First-principles data

Q: What does r2SCAN+U give for Rb2NaMnF6 in I4/mmm?
A: The isochoric heat capacity (50 K) is 63 J/(mol K), the isochoric heat capacity (100 K) is 133 J/(mol K), the isochoric heat capacity (200 K) is 198 J/(mol K), the isochoric heat capacity (298 K) is 222 J/(mol K), the isochoric heat capacity (600 K) is 242 J/(mol K) and the isochoric heat capacity (1000 K) is 247 J/(mol K).

Q: What does r2SCAN meta-GGA give for Ga2Hf5N3 in R-3m?
A: The isochoric heat capacity (50 K) is 60 J/(mol K), the isochoric heat capacity (100 K) is 128 J/(mol K), the isochoric heat capacity (200 K) is 187 J/(mol K), the isochoric heat capacity (298 K) is 214 J/(mol K), the isochoric heat capacity (600 K) is 239 J/(mol K) and the isochoric heat capacity (1000 K) is 245 J/(mol K).

Q: What does r2SCAN+rVV10 give for CuAlGeTe$_4$ in #82?
A: The isochoric heat capacity (50 K) is 72.8 J/(mol K), the isochoric heat capacity (100 K) is 122.5 J/(mol K), the isochoric heat capacity (200 K) is 156.1 J/(mol K), the isochoric heat capacity (298 K) is 165.9 J/(mol K), the isochoric heat capacity (600 K) is 172.2 J/(mol K) and the isochoric heat capacity (1000 K) is 173.6 J/(mol K).

Q: What does r2SCAN+U give for Ni2PdF8 in C2/m?
A: The isochoric heat capacity (50 K) is 35 J/(mol K), the isochoric heat capacity (100 K) is 100 J/(mol K), the isochoric heat capacity (200 K) is 186 J/(mol K), the isochoric heat capacity (298 K) is 224 J/(mol K), the isochoric heat capacity (600 K) is 260 J/(mol K) and the isochoric heat capacity (1000 K) is 270 J/(mol K).

Task: estimate the r2SCAN meta-GGA result for VPd$_2$ in #71.
Answer: isochoric heat capacity (50 K) 18.6 J/(mol K), isochoric heat capacity (100 K) 47.4 J/(mol K), isochoric heat capacity (200 K) 66.0 J/(mol K), isochoric heat capacity (298 K) 70.8 J/(mol K), isochoric heat capacity (600 K) 73.8 J/(mol K) and isochoric heat capacity (1000 K) 74.4 J/(mol K)

Task: estimate the r2SCAN meta-GGA result for BaZn(BO$_3$)F in #174.
Answer: isochoric heat capacity (50 K) 32.9 J/(mol K), isochoric heat capacity (100 K) 70.0 J/(mol K), isochoric heat capacity (200 K) 107.8 J/(mol K), isochoric heat capacity (298 K) 127.4 J/(mol K), isochoric heat capacity (600 K) 155.4 J/(mol K) and isochoric heat capacity (1000 K) 166.6 J/(mol K)

Q: What does r2SCAN meta-GGA give for Ga7AlAs8 in F-43m?
A: The isochoric heat capacity (50 K) is 102 J/(mol K), the isochoric heat capacity (100 K) is 227 J/(mol K), the isochoric heat capacity (200 K) is 336 J/(mol K), the isochoric heat capacity (298 K) is 368 J/(mol K), the isochoric heat capacity (600 K) is 390 J/(mol K) and the isochoric heat capacity (1000 K) is 397 J/(mol K).

Q: What does r2SCAN meta-GGA give for Zn$_2$PN$_3$ in #36?
A: The isochoric heat capacity (50 K) is 12.6 J/(mol K), the isochoric heat capacity (100 K) is 37.8 J/(mol K), the isochoric heat capacity (200 K) is 74.4 J/(mol K), the isochoric heat capacity (298 K) is 99.0 J/(mol K), the isochoric heat capacity (600 K) is 131.4 J/(mol K) and the isochoric heat capacity (1000 K) is 142.2 J/(mol K).

Q: What does r2SCAN meta-GGA give for CsCrP$_2$S$_7$ in #5?
A: The isochoric heat capacity (50 K) is 69 J/(mol K), the isochoric heat capacity (100 K) is 132 J/(mol K), the isochoric heat capacity (200 K) is 204 J/(mol K), the isochoric heat capacity (298 K) is 234 J/(mol K), the isochoric heat capacity (600 K) is 263 J/(mol K) and the isochoric heat capacity (1000 K) is 270 J/(mol K).

Task: estimate the r2SCAN+U result for CsMnGa$_2$(PO$_4$)$_3$·2H$_2$O in #15.
Answer: isochoric heat capacity (50 K) 72 J/(mol K), isochoric heat capacity (100 K) 170 J/(mol K), isochoric heat capacity (200 K) 302 J/(mol K), isochoric heat capacity (298 K) 385 J/(mol K), isochoric heat capacity (600 K) 508 J/(mol K) and isochoric heat capacity (1000 K) 560 J/(mol K)

Q: What does r2SCAN+rVV10 give for AlSiTe in R-3m?
A: The isochoric heat capacity (50 K) is 19.2 J/(mol K), the isochoric heat capacity (100 K) is 36.6 J/(mol K), the isochoric heat capacity (200 K) is 57.6 J/(mol K), the isochoric heat capacity (298 K) is 65.7 J/(mol K), the isochoric heat capacity (600 K) is 72.3 J/(mol K) and the isochoric heat capacity (1000 K) is 73.8 J/(mol K).

Q: What does r2SCAN meta-GGA give for Ba$_2$CuIrO$_6$ in #87?
A: The isochoric heat capacity (50 K) is 48 J/(mol K), the isochoric heat capacity (100 K) is 109 J/(mol K), the isochoric heat capacity (200 K) is 177 J/(mol K), the isochoric heat capacity (298 K) is 208 J/(mol K), the isochoric heat capacity (600 K) is 237 J/(mol K) and the isochoric heat capacity (1000 K) is 245 J/(mol K).

Task: estimate the r2SCAN+U result for NiTe$_6$O$_{13}$ in #148.
Answer: isochoric heat capacity (50 K) 82 J/(mol K), isochoric heat capacity (100 K) 190 J/(mol K), isochoric heat capacity (200 K) 324 J/(mol K), isochoric heat capacity (298 K) 394 J/(mol K), isochoric heat capacity (600 K) 466 J/(mol K) and isochoric heat capacity (1000 K) 486 J/(mol K)

Task: estimate the r2SCAN meta-GGA result for RbAuO$_2$ in #63.
Answer: isochoric heat capacity (50 K) 31.6 J/(mol K), isochoric heat capacity (100 K) 50.8 J/(mol K), isochoric heat capacity (200 K) 70.8 J/(mol K), isochoric heat capacity (298 K) 82.4 J/(mol K), isochoric heat capacity (600 K) 94.4 J/(mol K) and isochoric heat capacity (1000 K) 97.6 J/(mol K)

Task: estimate the r2SCAN+rVV10 result for Nb$_2$Te$_3$ in #12.
Answer: isochoric heat capacity (50 K) 45.0 J/(mol K), isochoric heat capacity (100 K) 88.5 J/(mol K), isochoric heat capacity (200 K) 113.5 J/(mol K), isochoric heat capacity (298 K) 119.5 J/(mol K), isochoric heat capacity (600 K) 123.5 J/(mol K) and isochoric heat capacity (1000 K) 124.0 J/(mol K)

Q: What does r2SCAN+U give for Ba$_4$Mn$_3$O$_7$(BO$_3$) in #38?
A: The isochoric heat capacity (50 K) is 72 J/(mol K), the isochoric heat capacity (100 K) is 176 J/(mol K), the isochoric heat capacity (200 K) is 299 J/(mol K), the isochoric heat capacity (298 K) is 356 J/(mol K), the isochoric heat capacity (600 K) is 418 J/(mol K) and the isochoric heat capacity (1000 K) is 436 J/(mol K).

Q: What does r2SCAN+U give for InGa$_2$MoO$_6$ in #15?
A: The isochoric heat capacity (50 K) is 25 J/(mol K), the isochoric heat capacity (100 K) is 74 J/(mol K), the isochoric heat capacity (200 K) is 147 J/(mol K), the isochoric heat capacity (298 K) is 187 J/(mol K), the isochoric heat capacity (600 K) is 230 J/(mol K) and the isochoric heat capacity (1000 K) is 242 J/(mol K).

Task: estimate the r2SCAN meta-GGA result for Sc$_3$AlO$_6$ in #148.
Answer: isochoric heat capacity (50 K) 8 J/(mol K), isochoric heat capacity (100 K) 47 J/(mol K), isochoric heat capacity (200 K) 132 J/(mol K), isochoric heat capacity (298 K) 180 J/(mol K), isochoric heat capacity (600 K) 228 J/(mol K) and isochoric heat capacity (1000 K) 241 J/(mol K)

Task: estimate the r2SCAN meta-GGA result for Ba2Y2CuPtO8 in Pnma.
Answer: isochoric heat capacity (50 K) 56 J/(mol K), isochoric heat capacity (100 K) 140 J/(mol K), isochoric heat capacity (200 K) 244 J/(mol K), isochoric heat capacity (298 K) 290 J/(mol K), isochoric heat capacity (600 K) 332 J/(mol K) and isochoric heat capacity (1000 K) 343 J/(mol K)

Q: What does r2SCAN meta-GGA give for BaTa$_2$F$_{12}$ in #1?
A: The isochoric heat capacity (50 K) is 98 J/(mol K), the isochoric heat capacity (100 K) is 172 J/(mol K), the isochoric heat capacity (200 K) is 262 J/(mol K), the isochoric heat capacity (298 K) is 308 J/(mol K), the isochoric heat capacity (600 K) is 354 J/(mol K) and the isochoric heat capacity (1000 K) is 366 J/(mol K).

Task: estimate the r2SCAN meta-GGA result for Er$_2$B$_2$O$_5$Cl$_2$ in #55.
Answer: isochoric heat capacity (50 K) 56 J/(mol K), isochoric heat capacity (100 K) 108 J/(mol K), isochoric heat capacity (200 K) 162 J/(mol K), isochoric heat capacity (298 K) 192 J/(mol K), isochoric heat capacity (600 K) 239 J/(mol K) and isochoric heat capacity (1000 K) 258 J/(mol K)

Q: What does r2SCAN+rVV10 give for ScSe3 in Cmcm?
A: The isochoric heat capacity (50 K) is 32.0 J/(mol K), the isochoric heat capacity (100 K) is 69.2 J/(mol K), the isochoric heat capacity (200 K) is 90.4 J/(mol K), the isochoric heat capacity (298 K) is 95.2 J/(mol K), the isochoric heat capacity (600 K) is 98.8 J/(mol K) and the isochoric heat capacity (1000 K) is 99.2 J/(mol K).

Q: What does r2SCAN meta-GGA give for BaCa$_2$AgF$_8$ in #2?
A: The isochoric heat capacity (50 K) is 60 J/(mol K), the isochoric heat capacity (100 K) is 148 J/(mol K), the isochoric heat capacity (200 K) is 239 J/(mol K), the isochoric heat capacity (298 K) is 269 J/(mol K), the isochoric heat capacity (600 K) is 292 J/(mol K) and the isochoric heat capacity (1000 K) is 296 J/(mol K).

Q: What does r2SCAN meta-GGA give for RbHgF$_5$ in #12?
A: The isochoric heat capacity (50 K) is 60.9 J/(mol K), the isochoric heat capacity (100 K) is 102.2 J/(mol K), the isochoric heat capacity (200 K) is 140.0 J/(mol K), the isochoric heat capacity (298 K) is 155.4 J/(mol K), the isochoric heat capacity (600 K) is 168.7 J/(mol K) and the isochoric heat capacity (1000 K) is 172.2 J/(mol K).